Computed values

sodium thallium ruthenium chloride NaTlRuCl6 [C2, monoclinic] / r2SCAN+rVV10 / energy above hull: 60 meV/atom / cohesive energy: 3.18 eV/atom / density: 3.75 g/cm³ / formation energy with spin-orbit coupling: -1.159 eV/atom
sodium lanthanum actinium telluride Na4LaAc3Te8 [R-3m, rhombohedral] / r2SCAN+rVV10 / mean Bader charge (Na): 0.86 e / mean Bader charge (La): 1.77 e / mean Bader charge (Ac): 1.91 e / mean Bader charge (Te): -1.37 e
YbCrO3 [Pnma] / r2SCAN+U / energy above hull: 0.0 meV/atom / density: 8.48 g/cm³ / formation energy with spin-orbit coupling: -3.021 eV/atom
Ti5NbAl2 [I4/mmm] / r2SCAN+SOC / magnetic anisotropy constant: -0.080 MJ/m³ / magnetic anisotropy energy: -0.067 meV per magnetic atom
SrTe(100) on a Bi4Ge3O12(100) substrate / r2SCAN+rVV10 / work of separation: 0.938 J/m² / shortest distance across: 2.40 Å / interface dipole: -0.717 eV
calcium tin sulfide CaSn2S3 [P-3m1, trigonal] / LDA / onset of strong absorption (10 per μm): 1.831 eV / reflectance at 589 nm: 41.88 % / refractive index at 589 nm: 4.520 / extinction coefficient at 589 nm: 0.797 / refractive index at 193 nm: 1.050 / extinction coefficient at 193 nm: 1.852
palladium platinum nickel silicide PdPtNi2Si4 [Pm, monoclinic] / PBEsol / calculated band gap: 0.0 eV
KCu2ICl2 [P2_1/m, monoclinic] / r2SCAN+SOC / valence spin splitting: 0.00 meV / valence spin splitting coefficient α: 0.00 eV Å / conduction spin splitting: 0.00 meV / conduction spin splitting coefficient α: 0.00 eV Å